At the r2SCAN with HSE06 band edges level, Ti vacancy in PdTiO4 (I41md) shows a unpaired electrons (charge +1) of 3, a unpaired electrons (charge 0) of 2, a unpaired electrons (charge -1) of 1, a unpaired electrons (charge -2) of 0.00, a unpaired electrons (charge -3) of 1 and a unpaired electrons (charge -4) of 0.00.
According to r2SCAN+rVV10 with HSE06 band edges, C on P's site in Sr5P8 (C2/m) (site 4i at 0.29 0 0.74) has a unpaired electrons (charge +2) of 1, a unpaired electrons (charge +1) of 0.00, a unpaired electrons (charge 0) of 1 and a unpaired electrons (charge -1) of 0.00.
At the r2SCAN with HSE06 band edges level, Si vacancy in Cu4SiP8 (I41/a) shows a unpaired electrons (charge -2) of 2, a unpaired electrons (charge -3) of 1 and a unpaired electrons (charge -4) of 0.00.
At the r2SCAN with HSE06 band edges level, a Cl<sub>O</sub> center in ilmenite-type calcium tin oxide (remark: further charges may be stable) shows a unpaired electrons (charge +1) of 0.00 and a unpaired electrons (charge 0) of 1.
At the r2SCAN with HSE06 band edges level, a Vac<sub>O</sub> center in ilmenite-type zinc tin trioxide (R-3, #148) (remark: further charges may be stable) shows a unpaired electrons (charge +2) of 0.00, a unpaired electrons (charge +1) of 1 and a unpaired electrons (charge 0) of 0.00.
According to r2SCAN+rVV10 with HSE06 band edges, N on Se's site in Cd2ZnSe3 (Imm2) (site 2b at 0 0.5 0.72) (remark: further charges may be stable) has a unpaired electrons (charge 0) of 1 and a unpaired electrons (charge -1) of 0.00.
At the r2SCAN with HSE06 band edges level, an Ir<sub>Hf</sub> center in hafnium dioxide (Pca2<sub>1</sub>, #29) (remark: further charges may be stable) shows a unpaired electrons (charge +3) of 2, a unpaired electrons (charge 0) of 1, a unpaired electrons (charge -1) of 0.00 and a unpaired electrons (charge -3) of 0.00.
At the r2SCAN with HSE06 band edges level, N on O's site in Sr3(BO3)P (P63/mmc) (remark: further charges may be stable) shows a unpaired electrons (charge 0) of 1 and a unpaired electrons (charge -1) of 0.00.
At the r2SCAN with HSE06 band edges level, Nb on Ti's site in K2TiO3 (Cmcm) (remark: further charges may be stable) shows a unpaired electrons (charge +1) of 0.00 and a unpaired electrons (charge 0) of 1.
According to r2SCAN with HSE06 band edges, an As<sub>S</sub> center in CuGa<sub>2</sub>AsS<sub>2</sub> (I-4m2, #119) has a unpaired electrons (charge 0) of 1 and a unpaired electrons (charge -1) of 0.00.
At the r2SCAN with HSE06 band edges level, a Vac<sub>S</sub> center in CuMg<sub>2</sub>GaS<sub>4</sub> (I-42m, #121) shows a unpaired electrons (charge +2) of 0.00, a unpaired electrons (charge 0) of 0.00 and a unpaired electrons (charge -1) of 1.
At the r2SCAN+rVV10 with HSE06 band edges level, N on S's site in MgCd4S5 (I-4) (site 8g at 0.1 0.81 0.76) (remark: further charges may be stable) shows a unpaired electrons (charge +2) of 1, a unpaired electrons (charge 0) of 1 and a unpaired electrons (charge -1) of 0.00.
According to r2SCAN+rVV10 with HSE06 band edges, a Se<sub>i</sub> center in Janus SnSeS (remark: further charges may be stable) has a unpaired electrons (charge +4) of 0.00, a unpaired electrons (charge +3) of 1, a unpaired electrons (charge +2) of 0.00 and a unpaired electrons (charge 0) of 0.00.
At the r2SCAN with HSE06 band edges level, a N<sub>O</sub> center in Ni<sub>2</sub>Sc<sub>2</sub>O<sub>7</sub> (Fd-3m, #227) (Wyckoff site 48f, x = 0.34, y = 0.12, z = 0.12) shows a unpaired electrons (charge +3) of 0.00, a unpaired electrons (charge +2) of 1 and a unpaired electrons (charge 0) of 1.
At the r2SCAN with HSE06 band edges level, a Vac<sub>F</sub> center in BaInGaF<sub>6</sub> (P3m1, #156) (3d site at (0.51, 0.49, 0.9)) shows a unpaired electrons (charge +1) of 0.00, a unpaired electrons (charge 0) of 1 and a unpaired electrons (charge -1) of 0.00.
At the r2SCAN with HSE06 band edges level, a Nb<sub>Mo</sub> center in disilver dimolybdate (P-1, #2) (2i Wyckoff site with reduced coordinates (0.24, 0.73, 0.04)) shows a unpaired electrons (charge 0) of 1 and a unpaired electrons (charge -1) of 0.00.
At the r2SCAN with HSE06 band edges level, a N<sub>B</sub> center in Sr<sub>2</sub>BN<sub>2</sub>F (Pnma, #62) shows a unpaired electrons (charge +2) of 0.00, a unpaired electrons (charge +1) of 1, a unpaired electrons (charge 0) of 0.00 and a unpaired electrons (charge -1) of 1.
According to r2SCAN with HSE06 band edges, a Vac<sub>Ga</sub> center in Ca<sub>3</sub>Ga<sub>2</sub>N<sub>4</sub> (C2/c, #15) (remark: further charges may be stable) has a unpaired electrons (charge -2) of 1 and a unpaired electrons (charge -3) of 0.00.
At the r2SCAN with HSE06 band edges level, a Zr<sub>La</sub> center in La<sub>3</sub>Mo<sub>4</sub>O<sub>16</sub>F (P-1, #2) (2i Wyckoff site with reduced coordinates (0.22, 0.72, 0.38)) (remark: further charges may be stable) shows a unpaired electrons (charge +1) of 0.00 and a unpaired electrons (charge 0) of 1.
According to r2SCAN with HSE06 band edges, Ni on Li's site in Li3SbO4 (P2/c) (site 2e at 0 0.65 0.25) (remark: further charges may be stable) has a unpaired electrons (charge +3) of 0.00, a unpaired electrons (charge +2) of 1, a unpaired electrons (charge +1) of 2 and a unpaired electrons (charge 0) of 1.
At the r2SCAN with HSE06 band edges level, a Va<sub>Al</sub> center in aluminum orthovanadate (P-1, #2) (2i Wyckoff site with reduced coordinates (0.46, 0.38, 0.71)) (remark: further charges may be stable) shows a unpaired electrons (charge +2) of 1, a unpaired electrons (charge +1) of 2, a unpaired electrons (charge 0) of 1, a unpaired electrons (charge -1) of 0.00, a unpaired electrons (charge -2) of 1 and a unpaired electrons (charge -3) of 0.00.
According to r2SCAN with HSE06 band edges, a Sr<sub>i</sub> center in tristrontium tungstate (R-3, #148) (remark: further charges may be stable) has a unpaired electrons (charge +2) of 0.00 and a unpaired electrons (charge +1) of 1.
According to r2SCAN+rVV10 with HSE06 band edges, a Se<sub>Zn</sub> center in ordered ZnTe<sub>0.25</sub>Se<sub>0.75</sub> (P-43m, #215) (remark: further charges may be stable) has a unpaired electrons (charge +2) of 0.00, a unpaired electrons (charge +1) of 1, a unpaired electrons (charge 0) of 0.00 and a unpaired electrons (charge -2) of 0.00.
At the r2SCAN with HSE06 band edges level, interstitial Sn in half-Heusler ScAuSn (F-43m) (remark: further charges may be stable) shows a unpaired electrons (charge +2) of 0.00 and a unpaired electrons (charge +1) of 1.
At the r2SCAN with HSE06 band edges level, a Si<sub>B</sub> center in lithium orthothioborate (Pnma, #62) shows a unpaired electrons (charge +1) of 0.00, a unpaired electrons (charge 0) of 1 and a unpaired electrons (charge -1) of 0.00.
According to r2SCAN with HSE06 band edges, Ti vacancy in Zr5Ti7O24 (Pc) (site 2a at 0.35 0.08 0.75) has a unpaired electrons (charge +4) of 0.00, a unpaired electrons (charge +3) of 1, a unpaired electrons (charge +2) of 0.00, a unpaired electrons (charge +1) of 1, a unpaired electrons (charge 0) of 0.00 and a unpaired electrons (charge -4) of 0.00.
According to r2SCAN with HSE06 band edges, a N<sub>O</sub> center in Ag<sub>2</sub>ScInO<sub>4</sub> (P-3m1, #164) (2d position, fractional coordinates 1/3, 2/3, 0.41) (remark: further charges may be stable) has a unpaired electrons (charge 0) of 1 and a unpaired electrons (charge -1) of 0.00.
According to r2SCAN with HSE06 band edges, a La<sub>Na</sub> center in NaLaGa<sub>4</sub>S<sub>8</sub> (Fddd, #70) (remark: further charges may be stable) has a unpaired electrons (charge +2) of 0.00 and a unpaired electrons (charge +1) of 1.
At the r2SCAN with HSE06 band edges level, a La<sub>Ca</sub> center in C3A (I4/mmm, #139) (4e site (0, 0, 0.18)) shows a unpaired electrons (charge +1) of 0.00, a unpaired electrons (charge 0) of 1 and a unpaired electrons (charge -1) of 0.00.
At the r2SCAN with HSE06 band edges level, a Vac<sub>O</sub> center in Ca<sub>2</sub>SiB<sub>2</sub>O<sub>7</sub> (P-42<sub>1</sub>m, #113) (Wyckoff site 8f, x = 0.08, y = 0.18, z = 0.81) (remark: further charges may be stable) shows a unpaired electrons (charge +2) of 0.00, a unpaired electrons (charge 0) of 0.00, a unpaired electrons (charge -1) of 1 and a unpaired electrons (charge -2) of 0.00.
At the r2SCAN with HSE06 band edges level, a Vac<sub>O</sub> center in Rb<sub>2</sub>SbB<sub>3</sub>O<sub>8</sub> (P2<sub>1</sub>/c, #14) (4e site (0.05, 0.65, 0.71)) (remark: further charges may be stable) shows a unpaired electrons (charge +2) of 0.00, a unpaired electrons (charge +1) of 1 and a unpaired electrons (charge 0) of 0.00.
At the r2SCAN with HSE06 band edges level, an I<sub>O</sub> center in Ra<sub>2</sub>B<sub>5</sub>O<sub>9</sub>I (Pnn2, #34) (Wyck. 4c, x/a = 0.06, y/b = 0.28, z/c = 0.42) shows a unpaired electrons (charge +1) of 0.00, a unpaired electrons (charge 0) of 1 and a unpaired electrons (charge -1) of 0.00.